DFT results

r2SCAN meta-GGA run on Co3Ni3Se8 (R-3m) finished: ρ × λ (worst axis) = 21.8 ×10⁻¹⁶ Ω m²